Computed values

crystal  space group  case  functional  result  experiment
GaBAs2  R3m  +2.4% biaxial strain in the (0001) plane  r2SCAN meta-GGA  lattice constant a 3.785 Å; lattice constant c 18.25 Å; density 5.067 g/cm³; mean distance to the nearest neighbour 2.198 Å; shortest distance from As to its first shell of neighbours 2.068 Å; longest distance from As to its first shell of neighbours 2.440 Å  -
aluminum arsenide  -  at p = 2 GPa  DFT (PBEsol)  lattice constant a 5.632 Å; density 3.789 g/cm³; mean distance to the nearest neighbour 2.439 Å; shortest distance from As to its first shell of neighbours 2.439 Å; longest distance from As to its first shell of neighbours 2.439 Å; change in volume -2.579 %  AlAs (zincblende, F-43m) at ambient pressure: a = 5.661 Å (298 K), density = 3.76 g/cm³